We ran r²SCAN on IrY2GeSi (C2/m) and found that its bulk modulus is 110 GPa. We ran DD-r²SCANH with spin-orbit coupling on BiK2S2 (P-1) and found that its calculated band gap is 2.66 eV. When Nb2Gd4Na2K2O13 (C2/c) is calculated with r²SCAN, the net moment is 0.00 μB/atom. We ran r²SCAN on Ni2Ti2La (I4/mmm) and found that its bulk modulus is 100 GPa. We ran r²SCAN on KMgBiI6 (P312) (at 3 GPa) and found that its volume is 38.0 Å³/atom. When Hf5ScN6 (C2/m) is calculated with r²SCAN, the shear modulus is 173 GPa, the Young's modulus is 428 GPa, the Poisson ratio is 0.24, the density is 12.3 g/cm³, the hydrostatic bulk modulus is 271 GPa and the universal anisotropy index is 0.29. When the P6_3/mmc AlTi4N3 (0001)/I4/mmm Sr4P2O (001) interface is calculated with r²SCAN+rVV10 with HSE06 band edges (remark: this method failed a lab check: a barrier's change between two metals on one substrate), the electron barrier is -0.13 eV and the hole barrier is 2.03 eV. When BaSO4-type NaBH4 is calculated with r²SCAN, the vibrational free energy (50 K) is 183 meV/atom, the vibrational free energy (100 K) is 182 meV/atom, the vibrational free energy (200 K) is 175 meV/atom, the vibrational free energy (298 K) is 163 meV/atom, the vibrational free energy (600 K) is 103 meV/atom and the vibrational free energy (1000 K) is -15 meV/atom.